DFT results

| compound | symmetry | theory | result |
|---|---|---|---|
| magnesium hafnate (MgHfO3) | #161 | HSE06 | calculated band gap 6.9 eV |
| Ba3YRhO6 | #167 | r2SCAN | mean phonon frequency (Ba) 110 cm-1; mean phonon frequency (Y) 206 cm-1; mean phonon frequency (Rh) 234 cm-1; mean phonon frequency (O) 367 cm-1 |